First-principles data

RbMnSb in P4/nmm, no. 129 by r²SCAN + spin-orbit coupling -> MAE density 0.74 MJ/m³, magnetic anisotropy energy (MAE) 0.43 meV per magnetic atom
Li2CuAsS4 in I-42m, no. 121 by PBEsol -> lowest zone-center optical phonon frequency (negative if imaginary) 91.68 1/cm
Ca4Sb2O(001) with a titanium disilicide (010) (Cmcm) overlayer by r²SCAN+rVV10 -> minimum interfacial distance 2.89 Å, interfacial dipole shift 0.92 eV
SnTe2 (01-13) surface in P-3m1, no. 164 by r²SCAN+rVV10 -> surface energy σ 0.25 J m-2
PrIr2B2 in Fddd by r2SCAN -> Pr root mean square displacement (1D RMSD) at 0 K 0.037 Å, Ir root mean square displacement (1D RMSD) at 0 K 0.027 Å, B root mean square displacement (1D RMSD) at 0 K 0.060 Å
HfZr2O in Pnna, no. 52 by r2SCAN -> mean Hf Bader volume 21.9 Å3, mean Zr Bader volume 19.4 Å3, mean O Bader volume 10.4 Å3
YIr2GaSi (100) surface in P4/nmm, no. 129, 8.1 Å film by HSE12s -> theoretical energy gap 0.00 eV
C16H15ClN2O6 in P-1 by HSE06 -> theoretical energy gap 2.42 eV